DFT results

Task: estimate the r²SCAN+rVV10 result for MgCdZn2Te4 [I-42m].
Answer: calculated E_g^dir 1.82 eV

Task: estimate the r²SCAN and r²SCAN+rVV10 result for SnP2Se6 [No. 146].
Answer: largest electro-optic tensor element r_ij 4.70 pm/V, max. electro-optic FOM (n³r) 72.0 pm/V and maximum electro-optic figure of merit n³r/ε (ε along the field) 10.4 pm/V

Task: estimate the DFT (LDA) result for CoSn2 [Fm-3m].
Answer: electronic DOS in a window of about ±0.4 eV centered on the Fermi energy 0.547 states/eV per atom

Task: estimate the r²SCAN, harmonic result for Sr6ZrO8 [No. 225].
Answer: highest frequency in the r²SCAN phonon dispersion 571 cm^-1, lowest wavenumber of the cell-doubling phonons calculated with r2SCAN (negative if imaginary) 69 cm^-1, band-edge frequency ratio f_upper/f_lower of the first phononic bandgap calculated with r2SCAN (1 if no gap exists) 1.08 and r2SCAN harmonic volumetric specific heat at 298 K 2.055 MJ/(m³·K)

Task: estimate the rVV10 result for NaSi3BO8 [P-1].
Answer: C33 119 GPa, C44 56.7 GPa and C66 37.3 GPa

Q: What does DFT-HSE06 give for AgCoS2 [R3m]?
A: The calculated E_g^dir is 2.12 eV and the calculated fundamental gap including spin–orbit effects is 1.39 eV.

Task: estimate the r²SCAN+U+rVV10 result for Cs4Mn3SnCl12 [No. 229].
Answer: mean Mn spin magnetic moment including the spin polarization it induces 5 Bohr magnetons

Q: What does DFT-r2SCAN give for Pd2Zn [No. 164]?
A: The V_zz(Zn) is 1.18 ×10²¹ V/m², the zinc electric field gradient (EFG) asymmetry parameter is 0.00, the magnitude of C_Q(Zn) is 3.49 MHz and the Zn NQR frequency ν_NQR (highest line) is 1.05 MHz.

Q: What does r²SCAN with spin–orbit coupling give for MoCrC [No. 14]?
A: The magnetic anisotropy energy density is 0.41 MJ/m³ and the anisotropy energy E_ani is 0.088 meV per magnetic atom.

Task: estimate the DFT-r2SCAN result for NaPbRhF6 [No. 102].
Answer: effective hole mass parallel to the ab plane 16 m_e and hole eff. mass (c direction) 4.6 m_e

Q: What does PET-OMat-S (machine-learned potential) give for HgInGaTe4 [No. 82]?
A: The ΔE_f is -0.31 eV atom⁻¹.

Task: estimate the r²SCAN+D3(BJ)-ATM result for Rb2TlInO4 [No. 10] ((010) in-plane biaxial strain of -2%) (remark: without LO-TO splitting).
Answer: highest-frequency Γ mode without LO–TO splitting 482 cm^-1